With r²SCAN, we obtain for Ba2GeO4(010) surface (P21/c, No. 14) (terminated by a half layer of Ba2O2 over Ba, 2 O, GeO, GeO, 2 O, Ba and Ba2O2) an E_surf of 0.7 J/m².
With r²SCAN+rVV10, we obtain for PtTe (R-3m, No. 166) (at 600 K) (remark: metallic, and in good metals electrons carry most of the heat; by r2SCAN, their part is 55 W/(m K) at 300 K; the lattice part leaves out scattering by electrons, so may be too high) a κ_lat of 4.2 W/mK, an isotopically pure lattice thermal conductivity of 4.2 W/mK, a lattice thermal conductivity including grain-boundary scattering (100 nm grains) of 2.9 W/mK, a lattice thermal diffusivity (D_lat) of 2.4 mm²/s, a CV of 1.79 MJ/(m³ K) and a heat-capacity-weighted anharmonic linewidth-to-frequency ratio in percent of 1.5.
Calculations on V2Co3Ni (Cmmm, No. 65) with PBEsol yield a lowest zone-centre optic mode frequency (negative when imaginary) of 149.5 1/cm.
With PBEsol, we obtain for Co2PdFe2 (C2/m) a density ρ of 9.496 g/cc, an avg. NN distance rNN of 2.423 Å, a unit-cell parameter a of 9.189 Å, a lattice parameter b of 2.783 Å, a c lattice constant of 6.469 Å and a β (conventional cell) of 134.7 °.
Calculations on Hf3NiRhAuAl3 (P-6, No. 174) with r²SCAN yield a ρλ figure of merit along the worst transport axis of 391 ×10⁻¹⁶ Ω m².
Calculations on SmPtAs (P63/mmc, No. 194) with r²SCAN yield an occupation n_4p per As atom of 3.8 and a barycentre of the filled part of the As 4p band referenced to the Fermi energy of -3.84 eV.
Calculations on NaSrBeF5 (C2/c) with r²SCAN yield a density of states effective mass for electrons of 0.58 m₀, a CB effective density of states at 300 K of 1.1e+19 cm^-3, a spacing of the two lowest CBs of 1.89 eV, a hole DOS effective mass of 35 m₀, an effective valence band density of states (300 K) of 5.2e+21 cm^-3 and an energy separation ΔE to the next valence band of 0.00 eV.
With r²SCAN, we obtain for Ca2Cu3 (Cmce) a CIELAB lightness L* of 83, a CIELAB a* (+ red, − green) of 3, a CIE b* of 10 and a CIE 1976 a,b chroma of 11.
Calculations on LaYAc2O6 (P21/c) with r²SCAN yield an EFG Vzz (Ac) of -35.3 ×10²¹ V/m² and an EFG asymmetry (Ac) of 0.72.
With r²SCAN+rVV10, we obtain for Cs2Ce2TiS6 (C2/m, No. 12) a Ti–S nearest-neighbor distance of 2.49 Å, a Ce–S nearest-neighbor distance of 2.82 Å and a Cs–S nearest-neighbor distance of 3.44 Å.
With r²SCAN, we obtain for Sr2ZnSi2 (C2/m, No. 12) a ħω_p of 1.97 eV, a Fermi velocity vF (rms) of 3.52 ×10⁵ m/s, a λ × ρ0 of 52.3 ×10⁻¹⁶ Ω m², a smallest intraband plasma frequency of 1.17 eV, a maximum plasma frequency of 2.86 eV and a ρ0λ along the best axis of 29.0 ×10⁻¹⁶ Ω m².
With r²SCAN, we obtain for pyrochlore Y2Ir2O7 an occupation n_4d per Y atom of 1.1, a barycentre of the filled part of the Y 4d band referenced to the Fermi energy of -4.71 eV, an occupation n_5d per Ir atom of 6.7, a barycentre of the filled part of the Ir 5d band referenced to the Fermi energy of -3.24 eV, an occupation n_2p per O atom of 4.9 and a barycentre of the filled part of the O 2p band referenced to the Fermi energy of -4.47 eV.